Calculated properties

Pt2Cu3Al3 (P-62m)
functional: DFT-PBEsol
lowest optical phonon at the zone centre (negative if imaginary): 76.57 cm⁻¹
resistivity from phonons at 300 K (in the basal plane): 10.73 μΩ cm
resistivity from phonons at 300 K (along c): 13.70 μΩ cm
electron-phonon coupling constant λ: 0.316
electrons' mean free path at 300 K: 13.30 nm

Zn2STe (R3m)
functional: DFT-PBEsol
lowest optical phonon at the zone centre (negative if imaginary): 35.05 cm⁻¹

YCuTl5 (P4/mmm)
functional: HSEsol
lowest optical phonon at the zone centre (negative if imaginary): 46.02 cm⁻¹

ZrSi2 (Cmcm), +3% uniaxial strain along [100]
functional: DFT-r2SCAN
lowest optical phonon at the zone centre (negative if imaginary): 144.6 cm⁻¹